Simulation summary

Formula; Space group; Theory; Result
cubic CdSe; F-43m; r²SCAN; "unit-cell volume (8 atoms) 231.3 Å³; volume per atom 28.91 Å³"
theta-TaN; P-6m2; GGA-PBE; "unit-cell volume 21.88 Å³; number of atoms in the cell 2"
Ti5Fe; P4/mmm; PET-OMat-S (machine-learned potential); "unit-cell volume 94.52 Å³; number of atoms in the cell 6"
intermetallic V2MoRe; Fm-3m; r²SCAN; unit-cell volume (Z = 4) 224.2 Å³
InGa3N4; P-4m2; r²SCAN; "unit-cell volume 99.04 Å³; number of formula units Z 1"
rock-salt GeTe; -; LDA; unit-cell volume (Z = 4) 207.9 Å³
TiTa3Si2 (titanium tantalum silicide); Fmm2; GGA-PBEsol; "unit-cell volume 374.8 Å³; number of atoms in the cell 24; volume per atom 15.62 Å³"
intermetallic Fe7Co4Ga; P4/mmm; r²SCAN; "unit-cell volume 138.4 Å³; number of atoms in the cell 12"
CsSnClIBr; P4/mmm; PET-OMAD-S (machine-learned potential); "unit-cell volume 781.1 Å³; number of atoms in the cell 20"
intermetallic Sc2Ag; I4/mmm; MACE-MPA-0 (machine-learned potential); unit-cell volume (Z = 2) 134.0 Å³
AlTaCSi; R3m; GGA-PBEsol; unit-cell volume (hexagonal axes, Z = 3) 156.4 Å³
intermetallic La2PtCu; Amm2; GGA-PBEsol; "unit-cell volume 193.9 Å³; number of atoms in the cell 8"